Task: estimate the r²SCAN result for rhombohedral Ga₄PdRh₂Sr (R3̄m).
Answer: mean net atomic charge of Sr from Bader analysis 1.35 e, mean net atomic charge of Rh from Bader analysis -0.88 e, mean net atomic charge of Pd from Bader analysis -0.50 e and mean net atomic charge of Ga from Bader analysis 0.23 e

Q: What does r2SCAN with HSE06 band edges give for a barium vacancy (V_{Ba}) in 9R perovskite barium metasilicate (6c (0, 0, 0.21))?
A: The no. of unpaired e⁻ (charge -1) is 1 and the no. of unpaired e⁻ (charge -2) is 0.00.

Q: What does r²SCAN give for tetragonal PtCo₂ (I4₁/amd)?
A: The elastic tensor component C11 is 294 GPa, the elastic tensor component C12 is 167 GPa, the elastic tensor component C13 is 198 GPa, the elastic tensor component C33 is 314 GPa, the elastic tensor component C44 is 140 GPa and the elastic tensor component C66 is 127 GPa.

Q: What does r2SCAN+rVV10 give for the (111) facet of monoclinic ordered Sn₀.₅Ge₀.₅Te (Pm)?
A: The surface formation energy is 0.37 J/m2.